Within r²SCAN+rVV10, Rb4Tb3NpS8 [R-3m] is found to have an absolute local spin moment on Np with SOC included and 4f moments omitted of 3.51 μB and a net spin magnetic moment with spin-orbit coupling, excluding 4f moments of 3.87 μB per formula unit.
Within DFT-r2SCAN, NdCoSb2 [#129] is found to have an absolute local spin moment on Co with SOC included and 4f moments omitted of 1.41 μB.